First-principles data

Q: What does PET-OMat-S (machine-learned potential) give for Ba3FeBi2O9 (#164) ([11-20], [1-100] shear strain component = +4.5%)?
A: The frequency of the lowest Γ-point optical mode (negative values denote imaginary frequencies) is 48.13 cm^-1.

Q: What does GGA-PBEsol give for Ga2S3 (#44) (+1% (001) biaxial strain, out-of-plane dimension fixed)?
A: The frequency of the lowest Γ-point optical mode (negative values denote imaginary frequencies) is 77.09 cm^-1.

Task: estimate the GGA-PBEsol result for Rb4SiCN4 (#12).
Answer: frequency of the lowest Γ-point optical mode (negative values denote imaginary frequencies) 47.88 cm^-1

Task: estimate the r²SCAN result for TiVSi (#129) (-2% axial strain in the [100] direction).
Answer: frequency of the lowest Γ-point optical mode (negative values denote imaginary frequencies) 166.3 cm^-1

Q: What does MACE-MPA-0 (machine-learned potential) give for Ni2AuSn (#225)?
A: The frequency of the lowest Γ-point optical mode (negative values denote imaginary frequencies) is 115.6 cm^-1.

Q: What does LDA give for MgBi2Te4 (#166)?
A: The frequency of the lowest Γ-point optical mode (negative values denote imaginary frequencies) is 34.66 cm^-1.

Q: What does HSE06 give for GaAlAsSb (#26) (under biaxial strain of -0.5% in the (100) plane)?
A: The frequency of the lowest Γ-point optical mode (negative values denote imaginary frequencies) is 53.14 cm^-1.

Q: What does PET-OMat-S (machine-learned potential) give for CuNb5 (#65)?
A: The frequency of the lowest Γ-point optical mode (negative values denote imaginary frequencies) is 100.8 cm^-1.

Q: What does BEEF-vdW give for Pt2ZrTiS4Se4 (#12)?
A: The frequency of the lowest Γ-point optical mode (negative values denote imaginary frequencies) is -170.9 cm^-1.

Q: What does r²SCAN+rVV10 give for Sn2ZrS2Se4 (#164)?
A: The frequency of the lowest Γ-point optical mode (negative values denote imaginary frequencies) is 18.47 cm^-1.

Q: What does LDA give for Al6P2As3Sb (#115)?
A: The frequency of the lowest Γ-point optical mode (negative values denote imaginary frequencies) is 57.71 cm^-1.

Task: estimate the MACE-MPA-0 (machine-learned potential) result for Hf2MoSi2 (#127).
Answer: frequency of the lowest Γ-point optical mode (negative values denote imaginary frequencies) 47.24 cm^-1

Q: What does HSE06 give for Pd4Ga (#65)?
A: The frequency of the lowest Γ-point optical mode (negative values denote imaginary frequencies) is 102.1 cm^-1.

Q: What does HSE06 give for LiCd2GaO4 (#121) (constrained to the LiZn2GaO4 lattice)?
A: The frequency of the lowest Γ-point optical mode (negative values denote imaginary frequencies) is 111.0 cm^-1.

Q: What does LDA give for BSeCl (Amm2)?
A: The frequency of the lowest Γ-point optical mode (negative values denote imaginary frequencies) is 64.61 cm^-1.

Q: What does HSEsol give for MoCu2 (I4/mmm)?
A: The frequency of the lowest Γ-point optical mode (negative values denote imaginary frequencies) is 156.4 cm^-1.

Task: estimate the r²SCAN result for PbCrF6 (#148) (remark: doubtful: the cell isn't fully relaxed).
Answer: frequency of the lowest Γ-point optical mode (negative values denote imaginary frequencies) 83.58 cm^-1

Task: estimate the PET-OMat-S (machine-learned potential) result for Mg3Ir2Cu (Cmmm).
Answer: frequency of the lowest Γ-point optical mode (negative values denote imaginary frequencies) 61.41 cm^-1

Q: What does PET-OMat-S (machine-learned potential) give for MnRh4 (#87) (remark: not the ground state)?
A: The frequency of the lowest Γ-point optical mode (negative values denote imaginary frequencies) is 150.8 cm^-1.

Q: What does MACE-MPA-0 (machine-learned potential) give for Zr4AuCu (#97)?
A: The frequency of the lowest Γ-point optical mode (negative values denote imaginary frequencies) is 78.85 cm^-1.

Q: What does r²SCAN+D3(BJ) give for Ge4S2Se5Te (#156)?
A: The frequency of the lowest Γ-point optical mode (negative values denote imaginary frequencies) is 13.92 cm^-1.

Q: What does HSE06 give for Ga3BN2P2 (#115) (constrained to the Al3BN2P2 lattice)?
A: The frequency of the lowest Γ-point optical mode (negative values denote imaginary frequencies) is 123.7 cm^-1.

Q: What does r²SCAN give for Cd3HgSe2Te2 (#156)?
A: The frequency of the lowest Γ-point optical mode (negative values denote imaginary frequencies) is 19.72 cm^-1.

Q: What does MACE-MPA-0 (machine-learned potential) give for BaZn2Si (#160)?
A: The frequency of the lowest Γ-point optical mode (negative values denote imaginary frequencies) is 69.14 cm^-1.

Task: estimate the SevenNet-l3i5 (machine-learned potential) result for CoNi3Pd2 (#10).
Answer: frequency of the lowest Γ-point optical mode (negative values denote imaginary frequencies) 66.22 cm^-1

Task: estimate the rVV10 result for InGa3Te3S (#156) (at 1.5 gigapascals).
Answer: frequency of the lowest Γ-point optical mode (negative values denote imaginary frequencies) 22.11 cm^-1

Q: What does PET-MAD-S 1.6 (machine-learned potential) give for Pb2ZnS3 (Cmcm)?
A: The frequency of the lowest Γ-point optical mode (negative values denote imaginary frequencies) is -159.1 cm^-1.

Task: estimate the MACE-MPA-0 (machine-learned potential) result for Au2SnSb (#160).
Answer: frequency of the lowest Γ-point optical mode (negative values denote imaginary frequencies) 50.86 cm^-1

Q: What does GGA-PBEsol give for Al4As3Sb (Pmm2)?
A: The frequency of the lowest Γ-point optical mode (negative values denote imaginary frequencies) is 64.54 cm^-1.

Q: What does r²SCAN give for BeZn2S3 (Imm2) (at 9 GPa)?
A: The frequency of the lowest Γ-point optical mode (negative values denote imaginary frequencies) is 88.20 cm^-1, the average high-frequency dielectric constant is 5.398 and the long-wavelength refractive index n_∞ averaged over polarisation directions is 2.323.

Task: estimate the HSE03 result for Co2ZrGe2 (#139).
Answer: frequency of the lowest Γ-point optical mode (negative values denote imaginary frequencies) 142.8 cm^-1

Task: estimate the GGA-PBEsol result for VS2 (#205) (constrained to the MnS2 lattice).
Answer: frequency of the lowest Γ-point optical mode (negative values denote imaginary frequencies) -226.5 cm^-1